Compound; Space group; Method; Result
F4O4Pd2RaSr3; P4mm; r2SCAN; "Vzz(Ra) -39.4 ×10²¹ V/m²; electric field gradient asymmetry η at the radium nucleus 0.00"
Ba6Rh2Te; P-31m; r2SCAN; "Vzz(Te) 0.25 ×10²¹ V/m²; electric field gradient asymmetry η at the tellurium nucleus 0.00"
AgIn2Ti; P4/mmm; r2SCAN; "Vzz(In) 12.0 ×10²¹ V/m²; electric field gradient asymmetry η at the indium nucleus 0.12; In NQCC (absolute value) 224 MHz; highest NQR transition frequency for In 37.3 MHz"
CdCs2O4Zn2; C2/m; r2SCAN; "Vzz(Zn) 7.05 ×10²¹ V/m²; electric field gradient asymmetry η at the zinc nucleus 0.23; Zn NQCC (absolute value) 20.8 MHz; highest NQR transition frequency for Zn 6.17 MHz"
Ba2SrPd4Sn3; P-4m2; r2SCAN; "Vzz(Ba) -4.95 ×10²¹ V/m²; electric field gradient asymmetry η at the barium nucleus 0.22; Ba NQCC (absolute value) 28.2 MHz; highest NQR transition frequency for Ba 14.2 MHz; Vzz(Sr) 10.6 ×10²¹ V/m²; electric field gradient asymmetry η at the strontium nucleus 0.00"
CuFeO7P2; P1; r2SCAN+U; "Vzz(Cu) -12.5 ×10²¹ V/m²; electric field gradient asymmetry η at the copper nucleus 0.55; Cu NQCC (absolute value) 66.7 MHz; highest NQR transition frequency for Cu 35.0 MHz; Vzz(Fe) 10.5 ×10²¹ V/m²; electric field gradient asymmetry η at the iron nucleus 0.82"
BPd5; P21/c; r2SCAN; "Vzz(B) -0.12 ×10²¹ V/m²; electric field gradient asymmetry η at the boron nucleus 0.79; B NQCC (absolute value) 0.113 MHz; highest NQR transition frequency for B 0.062 MHz"
Br4I2K2Pa; C2/m; r2SCAN+rVV10; "Vzz(K) -0.28 ×10²¹ V/m²; electric field gradient asymmetry η at the potassium nucleus 0.47; K NQCC (absolute value) 0.410 MHz; highest NQR transition frequency for K 0.212 MHz; Vzz(I) 8.43 ×10²¹ V/m²; electric field gradient asymmetry η at the iodine nucleus 0.10"